With DFT (r2SCAN), we obtain for CrGa₄Ge [#140] a total spin moment of 0.00 μB per formula unit.
Calculations on RuTiAl [#107] with PBEsol+SOC (remark: another spin order may be lower) yield a total spin moment of 0.74 μB per formula unit.
Calculations on BiPtO [P4/nmm] with DFT (r2SCAN) yield a total spin moment of 0.00 μB per formula unit.
Calculations on Co2VAl [Fm-3m] with DFT (r2SCAN) yield a total spin moment of 2.0 μB per formula unit.
Calculations on MAB phase Mo₂AlB₂ with DFT-PBEsol yield a total spin moment of 0.00 μB per formula unit.
With DFT-PBE, we obtain for Mn₂Ta₂O₇ [#227] (remark: not the ground state) a total spin moment of 10.00 μB per formula unit.
Calculations on Li₃UO₄ [#139] with TASK (remark: other calculations of this phase find no net moment) yield a total spin moment of 1.00 μB per formula unit.
With DFT (r2SCAN), we obtain for Ra₂CeO₄ [#139] a total spin moment of 0.00 μB per formula unit.
Calculations on UO3 [Pm-3m] with r2SCANh yield a total spin moment of 0.00 μB per formula unit.
Calculations on Fe3GaN [R-3m] with DFT (r2SCAN) yield a total spin moment of 0.00 μB per formula unit.
With r2SCAN+rVV10, we obtain for CsMo3Te3 [P63/m] a total spin moment of 0.00 μB per formula unit.
Calculations on alpha-quartz-type FePO4 [P3121] with DFT (r2SCAN) (remark: not the ground state) yield a total spin moment of 5.00 μB per formula unit.